orthorhombic In₉B in Pmmn, no. 59 by r²SCAN → net spin moment 0.0 Bohr magnetons per atom
tetragonal BaAgCuTiSe₄ in I4̄, no. 82 by r²SCAN → net spin moment 0.0 Bohr magnetons per atom
tetragonal RuPt₈ in P4/nmm, no. 129 by r²SCAN → net spin moment 0.0 Bohr magnetons per atom
rhombohedral TlAgMnSnCl₆ in R3, no. 146, on the lattice of TlAgMnSnBr6 by WC → net spin moment 0.5 Bohr magnetons per atom
triclinic Co₇AuAs₁₆O₄₈ in P1, no. 1 by r2SCAN+U → net spin moment 0.1 Bohr magnetons per atom
orthorhombic LaFe₂SbAs in Cmcm, no. 63 by PBEsol → net spin moment 0.7 Bohr magnetons per atom
hexagonal Hf₆MnGa₂ in P6̄2m, no. 189 by r²SCAN → net spin moment 0.0 Bohr magnetons per atom
orthorhombic PbBi₇O₈Cl₈ in Pmm2, no. 25 by HSE06+D3 → net spin moment 0.0 Bohr magnetons per atom
Ta2MnCo9 in P4/mmm by r²SCAN → net spin moment 1.1 Bohr magnetons per atom
orthorhombic GdCrON in Pca2₁, no. 29 by r²SCAN → net spin moment 0.0 Bohr magnetons per atom
VW4B3 in Cmcm by r²SCAN → net spin moment 0.0 Bohr magnetons per atom
monoclinic ordered ThCd₀.₅Zn₀.₅AsN in P2/m, no. 10 by r2SCAN+rVV10 → net spin moment 0.0 Bohr magnetons per atom